* Rh$_{5}$Cu$_{2}$SiB$_{2}$ in P4/mbm, No. 127: r2SCAN principal EFG component V$_{zz}$ at the B site 0.25 ×10²¹ V/m², EFG asymmetry (B) 0.81, magnitude of e²qQ/h at the B site 0.247 MHz, frequency of the uppermost B NQR line 0.136 MHz
* ordered PbS$_{0.25}$Se$_{0.25}$Te$_{0.5}$ in Pmm2, No. 25: vdW-DF-C09 reciprocal of the direction-averaged inverse hole effective mass 0.111 m₀
* TbCuSnS$_{3}$ in P2$_{1}$/m, No. 11: HSE06 (remark: 4f levels left out) theoretical bandgap energy 2.01 eV
* TmRuB$_{2}$ in Pnma, No. 62: r2SCAN average volume per atom 12.0 Å^3/atom
* perovskite CaNiH$_{3}$: r2SCAN unscreened Drude plasma frequency ħω_p 5.34 eV, first (lowest) plasmon energy 1.98 eV, transparency window width above the plasmon energy 0.10 eV, plasmonic quality factor −ε$_{1}$/ε$_{2}$ at 633 nm 0.40, solar absorptance of an opaque sample 38 %, visible light transmittance of a 10 nm film 77 %
* HfSnS$_{3}$Se in P3m1, No. 156, Sb$_\text{S}$ center (site 4 of 6), substitution level 1/18: HSE06+D3(BJ) (remark: doubtful: a missing or small moment may come from starting with too little spin, or none) theoretical width of the largest electronic gap close to E$_{F}$ 0.743 eV, theoretical gap between the highest occupied and lowest unoccupied levels 0.000 eV, M$_{tot}$ per cell 0.000 Bohr magnetons, maximum site-projected spin moment 0.000 Bohr magnetons
* ordered AgGaSe$_{1.5}$S$_{0.5}$ in C2, No. 5, at a temperature of 300 K: r2SCAN Λ$_{median}$ of heat-carrying phonons 4.7 nm, median speed of heat-carrying phonons 1.4 km s⁻¹, median relaxation time of heat-carrying phonons 3.7 ps
* YAl$_{3}$Se$_{6}$ in P-31c, No. 163: r²SCAN+U ΔSCF, scaled to measurement estimated position of the lowest-energy 4f–5d absorption of trivalent cerium 2.86 eV
* spinel ZnGa$_{2}$O$_{4}$ in Fd-3m, No. 227, +3% [110] uniaxial strain: HSE06+BSE real part of the complex refractive index at 589 nm with excitonic effects 1.977; vs observed: unstrained ZnGa2O4 (spinel, Fd-3m): refractive index 1.936 (single crystal, at 800 nm, ellipsometry)
* C$_{26}$H$_{28}$CoN$_{4}$O$_{12}$ in P-1, No. 2: r²SCAN+rVV10 45 component of the elastic stiffness tensor in Voigt notation -2.9 GPa, 46 component of the elastic stiffness tensor in Voigt notation -7.2 GPa, 56 component of the elastic stiffness tensor in Voigt notation 6.7 GPa
* CuCrO2 in R-3m, at 600 K: r²SCAN+U Λ$_{median}$ of heat-carrying phonons 35 nm, median speed of heat-carrying phonons 3.9 km s⁻¹, median relaxation time of heat-carrying phonons 8.0 ps
* Li$_{4}$Ca$_{3}$Si$_{2}$N$_{6}$ in C2/m, No. 12, negative charge carriers (e⁻): HSE06 + spin-orbit coupling max. power factor/τ (T = 300 K) 5.9 ×10¹⁰ W/(m K² s), max. power factor/τ (T = 600 K) 15 ×10¹⁰ W/(m K² s), max. power factor/τ (T = 900 K) 26 ×10¹⁰ W/(m K² s)